DFT results

[r2SCAN meta-GGA] V6Si5 (Ibam), V 2p core level, reference: vanadium, in space group 229: BE relative to EF = 512.57 eV, binding energy shift ΔEB = 0.47 eV, initial-state contribution to the core-level shift = 0.45 eV, final-state contribution to the CLS = 0.02 eV
[r2SCAN meta-GGA] hexagonal Mn3Sn (P63/mmc), Mn 2p core level, reference: ferromagnetic MnP, in space group 62: BE relative to EF = 638.44 eV, binding energy shift ΔEB = -0.26 eV, initial-state contribution to the core-level shift = -0.46 eV, final-state contribution to the CLS = 0.20 eV
[r2SCAN meta-GGA] Ti₈ON₇ (#225), O 1s XPS peak, reference: IrO2, in space group 136: BE relative to EF = 531.43 eV, binding energy shift ΔEB = 1.43 eV, initial-state contribution to the core-level shift = 0.83 eV, final-state contribution to the CLS = 0.60 eV
[r2SCAN meta-GGA] Ruddlesden–Popper Sr₃V₂O₇, V 2p XPS peak, reference: vanadium, in space group 229: BE relative to EF = 512.92 eV, binding energy shift ΔEB = 0.82 eV, initial-state contribution to the core-level shift = 2.26 eV, final-state contribution to the CLS = -1.44 eV
[r2SCAN meta-GGA] dipalladium silicide (#189), Pd 3d XPS peak, reference: palladium, in space group 225: BE relative to EF = 336.77 eV, binding energy shift ΔEB = 1.69 eV, initial-state contribution to the core-level shift = 0.96 eV, final-state contribution to the CLS = 0.73 eV
[r2SCAN meta-GGA] PdAl2 (Fm-3m), Pd 3d core level, reference: palladium, in space group 225: BE relative to EF = 337.36 eV, binding energy shift ΔEB = 2.28 eV, initial-state contribution to the core-level shift = 1.50 eV, final-state contribution to the CLS = 0.78 eV
[HSE06 hybrid DFT] Zr₂AsPS₂ (#44), P 2p3/2 XPS peak: BE relative to EF = 128.14 eV
[r2SCAN meta-GGA] L21 ScNi₂Sn, Sn 3d XPS peak, reference: white tin, in space group 141: BE relative to EF = 484.85 eV, binding energy shift ΔEB = -0.05 eV, initial-state contribution to the core-level shift = -0.28 eV, final-state contribution to the CLS = 0.23 eV